Computed values

crystal, symmetry, theory, remark, result
trigonal Sc27GeN24, P3m1, r²SCAN, -, unit cell volume 634.9 Å³; number of atoms in the cell 52
PdCuZn4, C2/m, PET-OMAD-S (machine-learned potential), -, unit cell volume (Z = 2) 158.8 Å³
CS14, R-3m, PBEsol+D3, -, unit cell volume (hexagonal axes) 1061 Å³; number of atoms in the cell 45; volume per atom 23.57 Å³
rock-salt YbSe, Fm-3m, TPSS, -, unit cell volume (Z = 4) 204.4 Å³
orthorhombic AgCuIn2Se4, Aem2, PET-OMat-S (machine-learned potential), -, unit cell volume 872.7 Å³; number of formula units Z 4
scotlandite (PbSO3), -, SevenNet-0 (machine-learned potential), -, unit cell volume (10 atoms) 155.3 Å³
monoclinic Zr2SSe2Te, Cm, PBE+D3(BJ), -, unit cell volume 299.4 Å³; number of formula units Z 2; volume per atom 24.95 Å³
TbOsB4, Pbam, r²SCAN, -, unit cell volume (24 atoms) 246.0 Å³
monoclinic V9Ga8Al4, C2/m, PBE, -, unit cell volume 652.7 Å³; number of formula units Z 2
triclinic Mn3S16, P-1, PBE, -, unit cell volume (19 atoms) 525.2 Å³
tetragonal ScSb, P4/mmm, HSE06, doubtful: it relaxed to a cell whose proportions differ from the given one's by over 8%, unit cell volume 47.29 Å³; number of atoms in the cell 2
tetragonal Sr2OSe, P4/nmm, r2SCAN+rVV10, -, unit cell volume 195.5 Å³; number of atoms in the cell 8; volume per atom 24.44 Å³
CsZnTlCl4, I4mm, HSE06, -, unit cell volume (14 atoms) 433.2 Å³; volume per atom 30.94 Å³
triclinic LuSc5IrO12, P1, HSE06, -, unit cell volume 219.3 Å³; number of atoms in the cell 19
Sn2PbSi5, Cmm2, LDA, -, unit cell volume (16 atoms) 389.5 Å³
Pt3Tl, Pm-3m, r²SCAN, -, unit cell volume (4 atoms) 67.07 Å³